DFT results

PBE+D3(BJ) gives an ultrathin sheet of BiSbSTe2 (R3m) (3-layer slab) a cleavage energy of 0.57 J/m2.
PBE+D3(BJ) gives ZnBr2 (R-3m) a lowest optical phonon at the zone centre (negative if imaginary) of 72.47 cm⁻¹.
r2SCAN, from the optical spectrum predicts that CaPd2As2 (I4/mmm) has a plasma energy of the free electrons of 4.95 eV.
PBEsol predicts that KNaTe (P4/nmm) has an elastic constant C33 of 29.60 GPa, an elastic constant C44 of 9.33 GPa, a Poisson's ratio (Hill average) of 0.269, a longitudinal speed of sound in a polycrystal of 3.177 km/s, a transverse speed of sound in a polycrystal of 1.787 km/s and an elastic Debye temperature of 182.3 K.